First-principles data

According to r²SCAN, Mg3RuRh2Ga3 (P-62m) has a unit cell volume (9 atoms) of 139.4 Å³.